With r2SCAN+rVV10, we obtain for C18H17NO2S [P21, monoclinic] a unit-cell volume (Z = 2) of 728.5 Å³. With rVV10, we obtain for Br2 I4 Li2 Te1 [C2, monoclinic] a unit cell volume (18 atoms) of 593.0 Å³ and a volume per atom of 32.94 Å³. With GGA-PBEsol, we obtain for Nb2CN [Cmc21] a unit cell volume of 175.2 Å³ and a number of atoms in the cell of 16. With r2SCAN+rVV10, we obtain for Bi1 I3 Se2 Sn2 [P21/c, monoclinic] a unit cell volume (32 atoms) of 1084 Å³. With vdW-DF2, we obtain for LaNiCd [P-62m] a unit cell volume (Z = 3) of 221.2 Å³ and a volume per atom of 24.58 Å³. Calculations on Ag1 Sc1 Se2 [P-3m1, trigonal] with r2SCAN+rVV10 yield a volume of the unit cell of 85.68 Å³, a number of atoms in the cell of 4 and a volume per atom of 21.42 Å³. Calculations on Hf1 Se8 Ti2 Zr1 [P2/m, monoclinic] with PBE+D3(BJ) yield a cell volume of 267.8 Å³ and a number of formula units Z of 1. With GGA-PBE, we obtain for PbSnSSe [R3m] a unit cell volume (hexagonal axes, Z = 3) of 327.6 Å³.